DFT results

Ta4Eu5O15 (P-3m1); PBE+U; volume of the conventional unit cell: 329.0 Å³; number of atoms in the cell: 24
Cu6YO8 (Fm-3m); r²SCAN; volume of the conventional unit cell (Z = 4): 784.8 Å³
NbSbO5 (P4/nmm); PBEsol; volume of the conventional unit cell (14 atoms): 197.3 Å³
Sr2SnTiO6 (I4/m); r²SCAN; volume of the conventional unit cell (20 atoms): 252.7 Å³
GaScLa2O6 (P21/c); r²SCAN; volume of the conventional unit cell: 251.2 Å³; number of atoms in the cell: 20
AuInO2 (R-3m); PBEsol; volume of the conventional unit cell (hexagonal axes, Z = 3): 176.0 Å³
Al5VTi6 (P2/m); r²SCAN; volume of the conventional unit cell (12 atoms): 194.0 Å³
Ni2AgSi (Fm-3m); PET-OMat-S (machine-learned potential); volume of the conventional unit cell: 201.5 Å³; number of atoms in the cell: 16
Ru2LaGe2 (I4/mmm); WC; volume of the conventional unit cell: 184.6 Å³; number of atoms in the cell: 10
Sr2AgLiTe2F2 (P-4m2); PBEsol; volume of the conventional unit cell: 173.4 Å³; number of atoms in the cell: 8
TlKF4 (P31); r²SCAN; volume of the conventional unit cell (Z = 6): 574.6 Å³
AlNiRuSc (F-43m); r2SCAN+rVV10; volume of the conventional unit cell: 225.4 Å³; number of formula units Z: 4
SiSn (P63mc); LDA; volume of the conventional unit cell: 103.4 Å³; number of formula units Z: 2
RbF (P63/mmc); r²SCAN; volume of the conventional unit cell (Z = 2): 88.48 Å³; volume per atom: 22.12 Å³
Pd4Fe5 (I4/mmm); r²SCAN; volume of the conventional unit cell (Z = 2): 244.8 Å³
NbTi (Cmmm); PET-MAD-S 1.6 (machine-learned potential) (remark: doubtful: it relaxed to a cell whose proportions differ from the given one's by over 8%); volume of the conventional unit cell: 70.87 Å³; number of atoms in the cell: 4
Hf8Rh2AgAu (I4/mmm); r2SCAN-L; volume of the conventional unit cell (24 atoms): 471.0 Å³
GaTi3Mg2O8 (R-3m); PBEsol (remark: doubtful); volume of the conventional unit cell (hexagonal axes, 42 atoms): 451.1 Å³
BaMg2O3 (Cmc21); HSE06; volume of the conventional unit cell (24 atoms): 361.7 Å³
PdAgPt4Si2 (Cm); HSE06; volume of the conventional unit cell: 240.7 Å³; number of formula units Z: 2; volume per atom: 15.05 Å³
ZrHfN2F2 (P-4m2); PET-MAD-S 1.6 (machine-learned potential); volume of the conventional unit cell: 68.54 Å³; number of formula units Z: 1
Mn12Mo12C5 (F-43m); r²SCAN; volume of the conventional unit cell: 1478 Å³; number of formula units Z: 4; volume per atom: 12.74 Å³
CuDySi (P63/mmc); r²SCAN; volume of the conventional unit cell (Z = 2): 110.4 Å³
BaYPd2 (Pmmn); r²SCAN; volume of the conventional unit cell (Z = 2): 216.2 Å³; volume per atom: 27.02 Å³